First-principles data

- Cu2AgSbSe4 [I-4]: r2SCAN volume of the unit cell (Z = 2) 386.6 Å³
- Ni3PtSi2 [P4mm]: LDA cell volume (6 atoms) 70.16 Å³, volume per atom 11.69 Å³
- W2TlGdO8 [C2/c]: PBE+U unit cell volume (Z = 4) 686.9 Å³, volume per atom 14.31 Å³
- SrBa2H3O3Br3 [R3]: optB88-vdW unit cell volume (hexagonal axes) 776.9 Å³, number of atoms in the cell 36
- paraelectric SbSI [Pnma]: rev-vdW-DF2 unit cell volume 358.8 Å³, number of atoms in the cell 12
- FeNb2B2 [P4/mbm]: r2SCAN (remark: doubtful) unit cell volume 114.3 Å³, number of atoms in the cell 10
- Al3P2As [Cm]: PET-MAD-S 1.6+D3(BJ) (machine-learned potential) cell volume V 504.9 Å³, number of formula units Z 4
- Ag4Nb [I4/m]: r2SCAN unit-cell volume 172.5 Å³, number of atoms in the cell 10, volume per atom 17.25 Å³